Calculated properties

[r2SCAN] CuAlO2 [Fd-3m]: net magnetic moment = 0.00 μB per formula unit
[optB86b-vdW] Cu3MnO4 [Cmmm] (remark: another spin order may be lower): net magnetic moment = 0.86 μB per formula unit